First-principles data

Formula  Space group  Case  Functional  Remark  Result  measured
Na2CrRh2Se6  C2/m  -  DFT (r2SCAN)  -  energy above hull (E_hull) 58 meV per atom; atomization energy per atom 3.68 eV/atom; density of states at the Fermi level 0.57 per eV per atom; unenhanced Sommerfeld coefficient γ 14.7 mJ/(mol K²); density ρ 5.33 g/cc  -
Au5Sn with Pd on 4 of 20 Au sites and Ga on 2 of 4 Sn sites  -  -  DFT (r2SCAN)  it fails the test of stability  relative volume of formation -2.93 %; formation enthalpy -0.145 eV/atom; ΔE vs. competing phases 0.061 eV/atom  -
Zr2HfC3  Immm  -  r2SCAN, quasi-harmonic to first order, at constant pressure, with the electrons' part, if any  -  Cp(300 K) from r2SCAN 115.2 J/(mol K)  -
Pt6ZnSb  Fm-3m  -  DFT (r2SCAN)  -  energy above hull (E_hull) 39 meV per atom; atomization energy per atom 5.05 eV/atom; density of states at the Fermi level 0.60 per eV per atom; unenhanced Sommerfeld coefficient γ 11.28 mJ/(mol K²); density ρ 18.02 g/cc; SOC-corrected formation energy -0.257 eV/atom  -
Ni  Fm-3m  -  DFT (r2SCAN)  -  phonon entropy at 50 K 1.0 J/(mol K); phonon entropy at 100 K 6.1 J/(mol K); phonon entropy at 200 K 17.8 J/(mol K); phonon entropy at 298 K 26.5 J/(mol K); phonon entropy at 600 K 43.1 J/(mol K); phonon entropy at 1000 K 55.7 J/(mol K)  standard entropy 29.87 J/(mol K) (298.15 K)
Zn2CoSi  P63/mmc  -  DFT (r2SCAN)  -  energy above hull (E_hull) 75 meV per atom; atomization energy per atom 3.25 eV/atom; density of states at the Fermi level 0.23 per eV per atom; unenhanced Sommerfeld coefficient γ 2.16 mJ/(mol K²); density ρ 6.99 g/cc  -
amorphous Zr-Ti-Hf-O (cation ratio Zr:Ti:Hf = 51:39:10)  -  -  r2SCAN+rVV10  a learned potential made the glass  vibrational entropy (300 K) 2.16 k_B per atom; E_ZPE 71.3 meV per atom  -
CuRuO4  P21/c  -  PBEsol+DMFT  -  linear specific heat coefficient γ 20.298 mJ/(mol K²)  -
MnIr  P4/mmm  under biaxial strain of +0.5% in the (001) plane  PBEsol+DMFT  -  linear specific heat coefficient γ 24.92 mJ/(mol K²)  -
ScNi6Si6  P6/mmm  -  DFT (r2SCAN)  -  energy above hull (E_hull) 56 meV per atom; atomization energy per atom 5.16 eV/atom; density of states at the Fermi level 0.30 per eV per atom; unenhanced Sommerfeld coefficient γ 9.1 mJ/(mol K²); density ρ 6.00 g/cc  -
Ag4BaGe2  R-3m  temperature: 300  PET-MAD, anharmonic (SCPH), at 300 K, on a structure that the potential relaxed and DFT didn't  -  volume at 300 K from SCPH with a machine-learned potential 22.45 Å³ per atom; lattice vibrational entropy at T = 300 K (SCPH, ML force field) 319.2 J/(mol K)  -
Al3ZnV12  Pmmm  -  DFT (r2SCAN)  -  energy above hull (E_hull) 92 meV per atom; atomization energy per atom 4.40 eV/atom; density of states at the Fermi level 1.02 per eV per atom; unenhanced Sommerfeld coefficient γ 38.4 mJ/(mol K²); density ρ 5.77 g/cc  -
SnAg3P7  P21/m  -  DFT (r2SCAN)  -  CV,m at 50 K 72 J/(mol K); CV,m at 100 K 138 J/(mol K); CV,m at 200 K 211 J/(mol K); CV,m at 298 K 241 J/(mol K); CV,m at 600 K 265 J/(mol K); CV,m at 1000 K 271 J/(mol K)  -
B2 InRh  -  under biaxial strain of +0.5% in the (110) plane  PBEsol+DMFT  -  linear specific heat coefficient γ 4.200 mJ/(mol K²)  -
Au5Sr2Si3  Ibam  -  DFT (r2SCAN)  -  energy above hull (E_hull) 32 meV per atom; atomization energy per atom 4.01 eV/atom; density of states at the Fermi level 0.34 per eV per atom; unenhanced Sommerfeld coefficient γ 8.0 mJ/(mol K²); density ρ 9.99 g/cc; SOC-corrected formation energy -0.559 eV/atom  -
Nb5Se8  C2/m  -  PBEsol+DMFT at 600 K with a fixed double counting  -  DMFT magnetic-ion character of the band-edge states (lesser of the two edge values, 0 if there is no gap or a broad band defines it) 0.00 %; electronic heat capacity coefficient by DMFT 12 mJ/(mol K²)  -
AgPd5Mg3  P63/mcm  -  DFT (r2SCAN)  -  energy above hull (E_hull) 46 meV per atom; atomization energy per atom 3.68 eV/atom; density of states at the Fermi level 0.33 per eV per atom; unenhanced Sommerfeld coefficient γ 7.02 mJ/(mol K²); density ρ 8.37 g/cc  -
AlRhMg2  P63/mmc  -  PBEsol+DMFT  -  linear specific heat coefficient γ 5.652 mJ/(mol K²)  -
Sn2Ni4Ca  I4/mcm  -  DFT (r2SCAN)  -  energy above hull (E_hull) 0.0 meV per atom; atomization energy per atom 4.20 eV/atom; density of states at the Fermi level 0.57 per eV per atom; unenhanced Sommerfeld coefficient γ 9.38 mJ/(mol K²); density ρ 7.48 g/cc; SOC-corrected formation energy -0.316 eV/atom  -
AlNiTb  P-62m  -  DFT (r2SCAN)  -  energy above hull (E_hull) 6 meV per atom; density of states at the Fermi level 0.73 per eV per atom; unenhanced Sommerfeld coefficient γ 5.16 mJ/(mol K²); density ρ 7.53 g/cc  -
AuRhZr2  Amm2  -  DFT (r2SCAN)  -  energy above hull (E_hull) 6 meV per atom; atomization energy per atom 5.79 eV/atom; density of states at the Fermi level 0.66 per eV per atom; unenhanced Sommerfeld coefficient γ 6.20 mJ/(mol K²); density ρ 10.39 g/cc; SOC-corrected formation energy -0.762 eV/atom  -
As–Te–Se glass (26 at.% As, 28 at.% Te and 46 at.% Se)  -  -  r2SCAN+rVV10  a learned potential made the glass  vibrational entropy (300 K) 5.42 k_B per atom; E_ZPE 22.8 meV per atom  -
Ga3Ni2Zr  P6/mmm  -  DFT (r2SCAN)  -  energy above hull (E_hull) 54 meV per atom; atomization energy per atom 4.43 eV/atom; density of states at the Fermi level 0.36 per eV per atom; unenhanced Sommerfeld coefficient γ 5.16 mJ/(mol K²); density ρ 8.05 g/cc  -
Sn2Ni2Cu3Ag  R-3m  -  PBEsol+DMFT  -  linear specific heat coefficient γ 7.528 mJ/(mol K²)  -
CrB-type NiB  -  -  DFT (r2SCAN)  -  lowest q = 0 optical phonon frequency ν_opt (minus sign if imaginary) 200.8 cm^-1; linear CTE α_avg (300 K) 9.055 ×10⁻⁶ K⁻¹; heat-capacity-weighted average of the mode Grüneisen parameters at 300 K 1.896; Cp at 300 K 37.90 J/(mol K); S(298.15 K) 34.48 J/(mol K)  heat capacity 34.63 J/(mol K) (298.15 K), standard entropy 30.1 J/(mol K) (298 K)
Ti5Ag3  P-4m2  -  PBEsol+DMFT  -  linear specific heat coefficient γ 47.032 mJ/(mol K²)  -
In2FeSi  P63/mmc  -  PBEsol+DMFT  -  linear specific heat coefficient γ 24.852 mJ/(mol K²)  -
CoYC2  Amm2  -  DFT (r2SCAN)  -  energy above hull (E_hull) 5 meV per atom; atomization energy per atom 6.40 eV/atom; density of states at the Fermi level 0.35 per eV per atom; unenhanced Sommerfeld coefficient γ 3.32 mJ/(mol K²); density ρ 5.98 g/cc  -
GaRhMg  I4mm  -  DFT (r2SCAN)  -  energy above hull (E_hull) 67 meV per atom; atomization energy per atom 3.87 eV/atom; density of states at the Fermi level 0.41 per eV per atom; unenhanced Sommerfeld coefficient γ 2.91 mJ/(mol K²); density ρ 7.13 g/cc  -
Sr3PdIn3Ge2  P-62m  -  DFT (r2SCAN)  -  energy above hull (E_hull) 33 meV per atom; atomization energy per atom 3.38 eV/atom; density of states at the Fermi level 0.39 per eV per atom; unenhanced Sommerfeld coefficient γ 8.19 mJ/(mol K²); density ρ 6.20 g/cc  -
AuPdCa3  P21/c  -  DFT (r2SCAN)  -  energy above hull (E_hull) 29 meV per atom; atomization energy per atom 3.41 eV/atom; density of states at the Fermi level 0.54 per eV per atom; unenhanced Sommerfeld coefficient γ 6.40 mJ/(mol K²); density ρ 5.15 g/cc; SOC-corrected formation energy -0.658 eV/atom  -
Heusler GaNi2Zr(110) slab  Fm-3m  4.3 Å thick layer  PBEsol+DMFT  -  linear specific heat coefficient γ 15.656 mJ/(mol K²)  -